Simulation summary

crystal & space group & theory & result \\
\hline
Pr3Pt3Sb4 & I-43d & r²SCAN & volume of the conventional unit cell 997.6 Å³; number of formula units Z 4 \\
NaLi2CrCl6 & C2/c & r²SCAN+U & cell volume V (40 atoms) 877.6 Å³ \\